First-principles data

PET-OMat-S (machine-learned potential) run on ErSrMg4 (I-4m2) finished: cell volume V = 337.3 Å³, number of atoms in the cell = 12, volume per atom = 28.11 Å³
r²SCAN run on Sc2Cu2S3Te (C2) finished: unit-cell volume = 316.8 Å³, number of formula units Z = 2
HSE run on T-yttrium orthoniobate finished: cell volume V (24 atoms) = 295.5 Å³, volume per atom = 12.31 Å³
LDA run on Ga4BiSb3 (P-43m) finished: cell volume (Z = 1) = 230.9 Å³, volume per atom = 28.86 Å³